Simulation summary

formula  space group  theory  remark  mean first-shell distance at the Hf site [angstrom]
Hf7W6O30  P3  r2SCAN  doubtful: the result may have an error that comes from the set-up or the analysis  2.056